Computed values

| compound | space group | method | result |
|---|---|---|---|
| Co3Cu | P4/mmm | EAM (force field) | volume of the unit cell (4 atoms) 45.25 Å³ |
| UTiI<sub>6</sub> | C2/m | r2SCAN+U+rVV10 | volume of the unit cell 655.5 Å³; number of atoms in the cell 16 |
| AgBSe<sub>2</sub> | P-1 | r2SCAN+rVV10 | volume of the unit cell (Z = 2) 199.3 Å³ |
| RbNaCd<sub>3</sub>O<sub>4</sub> | Cm | DFT (r2SCAN) | volume of the unit cell (Z = 2) 306.5 Å³ |
| vanadium(III) nitride (VN) | I4<sub>1</sub>md | SevenNet-0 (machine-learned potential) | volume of the unit cell 69.04 Å³; number of formula units Z 4 |
| PbHgSe<sub>2</sub> | P3m1 | DFT (r2SCAN) | volume of the unit cell 137.4 Å³; number of atoms in the cell 4 |
| MnRuBr<sub>5</sub> | C2 | r2SCAN+U+rVV10 | volume of the unit cell (Z = 4) 784.6 Å³ |
| Nb<sub>2</sub>IrPt<sub>5</sub> | I4/mmm | DFT (PBEsol) | volume of the unit cell (Z = 2) 244.5 Å³; volume per atom 15.28 Å³ |
| magnesium orthovanadate (Mg<sub>3</sub>V<sub>2</sub>O<sub>8</sub>) | Cmce | MACE-MPA-0 (machine-learned potential) | volume of the unit cell 598.7 Å³; number of atoms in the cell 52; volume per atom 11.51 Å³ |
| alpha-elemental tantalum | - | DFT (r2SCAN) | volume of the unit cell (2 atoms) 36.20 Å³ |
| TiCr<sub>3</sub>Te<sub>8</sub> | R-3m | r2SCAN+rVV10 | volume of the unit cell (hexagonal axes) 975.2 Å³; number of atoms in the cell 36 |
| Ta<sub>5</sub>Zn | Cmmm | DFT (r2SCAN) | volume of the unit cell 1052 Å³; number of atoms in the cell 60; volume per atom 17.53 Å³ |
| NaMgSb | P6<sub>3</sub>/mmc | HSEsol | volume of the unit cell (6 atoms) 151.0 Å³ |
| LiGdAg3Ir3(SO4)8 | P-1 | DFT (r2SCAN) | volume of the unit cell (48 atoms) 603.4 Å³; volume per atom 12.57 Å³ |
| Sc<sub>2</sub>SeS | P6<sub>3</sub>/mmc | optB88-vdW | volume of the unit cell 151.9 Å³; number of formula units Z 2; volume per atom 18.98 Å³ |
| HSi<sub>2</sub>O<sub>3</sub>Cl | R3m | optB86b-vdW | volume of the unit cell (hexagonal axes) 358.5 Å³; number of atoms in the cell 21 |
| LiEuGdTe3 | Pnma | PBE+U | volume of the unit cell (Z = 4) 754.8 Å³ |
| iron monoxide (FeO) | I-4m2 | r2SCAN+rVV10 | volume of the unit cell (4 atoms) 46.12 Å³ |
| thallous bromide (TlBr) | P6<sub>3</sub>/mmc | DFT (PBEsol) | volume of the unit cell 140.2 Å³; number of formula units Z 2 |
| CaB2S4 | I4/m | DFT (PBEsol) | volume of the unit cell (14 atoms) 251.3 Å³ |
| BiSbSeTe<sub>2</sub> | R3m | PBE+D3(BJ) | volume of the unit cell (hexagonal axes) 456.8 Å³; number of atoms in the cell 15 |
| K<sub>3</sub>RbNa<sub>4</sub>Se<sub>4</sub> | P-43m | PET-OMat-S (machine-learned potential) | volume of the unit cell 408.5 Å³; number of formula units Z 1 |
| Bi<sub>10</sub>Te<sub>3</sub> | R-3m | r2SCAN+D3(BJ) | volume of the unit cell (hexagonal axes) 1371 Å³; number of formula units Z 3; volume per atom 35.17 Å³ |
| La<sub>2</sub>Mg<sub>2</sub>Sb<sub>3</sub> | C2/m | r2SCAN+rVV10 | volume of the unit cell (Z = 4) 829.1 Å³; volume per atom 29.61 Å³ |